Calculated properties

| Compound | Symmetry | Functional | Bulk over shear modulus | Longitudinal sound speed [km/s] | Transverse sound speed [km/s] | Mean sound speed [km/s] | Debye temperature [K] | Minimum lattice thermal conductivity [W/(m K)] |
|---|---|---|---|---|---|---|---|---|
| O12 Re3 Yb1 | P6₃/m | r2SCAN | 3.12 | 2.62 | 1.24 | 1.40 | 164 | 0.44 |
| ordered W₀.₂₅Mo₀.₇₅SeS | P3m1 | r²SCAN+rVV10 | 1.43 | 4.01 | 2.41 | 2.67 | 296 | 0.68 |